compound; symmetry; case; theory; remark; result
ferroelectric orthorhombic hafnium oxide; -; Y_{Hf}-Sr_{Hf}; HSE06; -; "complex binding energy for Fermi energy at mid-gap (> 0 is attractive) -0.31 eV; complex binding energy for Fermi energy at the conduction band edge (> 0 is attractive) -0.31 eV; complex binding energy for neutral defects (> 0 is attractive) 0.50 eV"
Nb4SiTe4; Pbam; 600 K; r²SCAN+rVV10; -; "size of cubic forces relative to harmonic forces in per cent for classical thermal motion 21; 100 × τ_4ph⁻¹/τ_total⁻¹ for heat-carrying modes 6; 100 × κ_C/(κ_P + κ_C) 2"
LaRhF6 (lanthanum rhodium fluoride); Fm-3m; -; r²SCAN; -; E(VB) − E(VB−1) 0.00 eV
NiCo2Se6 (nickel cobalt selenide); C2/m; -; r²SCAN+rVV10; elastically unstable; 46 component of the elastic stiffness tensor in Voigt notation 7.5 GPa
V3Te4; C2/m; (001) surface, ending in Te over VTe; r²SCAN; -; direction-averaged surface stress (tensile positive) 0.9 N/m
antifluorite rubidium oxide; -; (110) slab, Rb2O termination above Rb2O; r²SCAN+rVV10; -; "outward relaxation of surface Rb atoms relative to the slab center 0.08 angstrom; outward relaxation of surface O atoms relative to the slab center -0.26 angstrom"
Zr9V4S (zirconium vanadium sulfide); Cmcm; -; r²SCAN; -; "V_zz at the S nucleus 2.31 ×10²¹ V/m²; (V_xx − V_yy)/V_zz at the S site 0.90; magnitude of e²qQ/h at the S site 3.87 MHz; highest zero-field quadrupole resonance frequency of the S nuclei 2.18 MHz"
Ca5Si7; P-62m; -; r²SCAN; -; "real part of the dielectric function at 633 nm 10; Im(ε) at 633 nm 9.3"